Computed values

Calculations on Sn5Pb3O12 (P1) with r2SCAN+rVV10 yield a volume of the unit cell of 291.1 Å³ and a number of formula units Z of 1. Calculations on TaNbGe (P-62m) with DFT-PBEsol yield a unit cell volume of 149.8 Å³ and a number of formula units Z of 3. With MACE-MPA-0 (machine-learned potential), we obtain for In3Ag5O4 (C2/m) a cell volume of 471.4 Å³ and a number of atoms in the cell of 24. With BEEF-vdW, we obtain for CaRhSn3 (I4mm) a cell volume of 262.3 Å³, a number of atoms in the cell of 10 and a volume per atom of 26.23 Å³. With DFT-PBEsol, we obtain for KRbAgRhF6 (F-43m) a unit cell volume of 637.0 Å³, a number of formula units Z of 4 and a volume per atom of 15.92 Å³. Calculations on SrNaInHg (P4/nmm) with DFT-r2SCAN yield a volume of the unit cell of 233.5 Å³ and a number of formula units Z of 2. Calculations on Sr(XeF2)3(PF6)2 (C2/m) with r2SCAN+rVV10 yield a unit cell volume of 1500 Å³ and a number of formula units Z of 4. Calculations on TaTi3Ru4 (Im-3m) with DFT-r2SCAN yield a cell volume of 236.8 Å³, a number of atoms in the cell of 16 and a volume per atom of 14.80 Å³. Calculations on Fe3NiP2 (Pmc2_1) with DFT-PBE yield a unit cell volume (12 atoms) of 132.4 Å³. With r2SCAN+rVV10, we obtain for Ag4PbMg2SnS8 (P-4) a volume of the conventional unit cell (Z = 1) of 382.6 Å³ and a volume per atom of 23.91 Å³. Calculations on CaPt2SnSi (P4/nmm) with DFT-r2SCAN yield a volume of the conventional unit cell of 195.5 Å³ and a number of atoms in the cell of 10. Calculations on VNbSe4 (Cmmm) with revPBE (remark: doubtful) yield a volume of the conventional unit cell of 282.7 Å³ and a number of atoms in the cell of 12. With OFR2, we obtain for Li8Sn (I4/mmm) (remark: doubtful: the cell isn't fully relaxed) a volume of the conventional unit cell of 330.8 Å³ and a number of atoms in the cell of 18. Calculations on Zr5Al3C (P63/mcm) with DFT-r2SCAN yield a conventional cell volume (18 atoms) of 337.1 Å³. With DFT-PBE, we obtain for C15 TiBe2 a unit cell volume (24 atoms) of 265.7 Å³. With PBE+U, we obtain for Gd3Ni6Al2 (Im-3m) a volume of the unit cell (44 atoms) of 722.0 Å³ and a volume per atom of 16.41 Å³. With DFT-r2SCAN, we obtain for NiSbTe (P3m1) a conventional cell volume of 68.82 Å³ and a number of formula units Z of 1. Calculations on KPuGe2Br8 (P-1) with r2SCAN+rVV10 yield a unit cell volume of 408.1 Å³ and a number of atoms in the cell of 12. With DFT-r2SCAN, we obtain for SrCaSn (P-62m) a unit cell volume (Z = 3) of 316.7 Å³ and a volume per atom of 35.19 Å³. Calculations on Hf4NbN5 (I4/mmm) with DFT-r2SCAN yield a unit-cell volume of 227.1 Å³ and a number of atoms in the cell of 20. With DFT-r2SCAN, we obtain for ZrTiIn2 (I4/mmm) a unit cell volume of 164.7 Å³ and a number of formula units Z of 2. Calculations on YCo2Ag (P4/mmm) with DFT-r2SCAN (remark: doubtful: it relaxed to a cell whose proportions differ from the given one's by over 8%) yield a cell volume (Z = 1) of 66.89 Å³ and a volume per atom of 16.72 Å³. Calculations on AlGaS2Se (Cm) with DFT-HSE06 yield a unit cell volume (Z = 2) of 230.7 Å³. With r2SCAN+rVV10, we obtain for MgGe2B12 (Imma) a conventional cell volume of 573.6 Å³ and a number of atoms in the cell of 60. Calculations on Cu8Ga (I4/mmm) with DFT-HSE06 yield a conventional cell volume (18 atoms) of 220.8 Å³ and a volume per atom of 12.26 Å³. With DFT-r2SCAN, we obtain for LiPoO2Br (P2_1/m) a unit cell volume of 187.3 Å³ and a number of atoms in the cell of 10. Calculations on Cs2ClBr (R-3m) with DFT-r2SCAN yield a unit cell volume (hexagonal axes) of 550.4 Å³ and a number of formula units Z of 3. With DFT-r2SCAN, we obtain for SrNi4Sn2 (I4/mcm) a volume of the conventional unit cell (Z = 4) of 474.3 Å³ and a volume per atom of 16.94 Å³. With DFT-PBEsol, we obtain for Na (Im-3m) a unit cell volume of 72.62 Å³, a number of atoms in the cell of 2 and a volume per atom of 36.31 Å³. Calculations on Pd13Si2 (P-1) with DFT-r2SCAN yield a unit cell volume of 220.7 Å³ and a number of formula units Z of 1. Calculations on LaCdS2I (R-3m) with r2SCAN+rVV10 yield a unit cell volume (hexagonal axes) of 971.7 Å³, a number of atoms in the cell of 30 and a volume per atom of 32.39 Å³. Calculations on LaAgSb2 (P4/nmm) with BLYP yield a volume of the conventional unit cell (8 atoms) of 232.2 Å³ and a volume per atom of 29.02 Å³.